{"compound": "CaCr2O4", "space_group": "Fd-3m", "method": "rigid-ion Morse (force field)", "volume of the conventional unit cell (56 atoms) [Å³]": 681.1}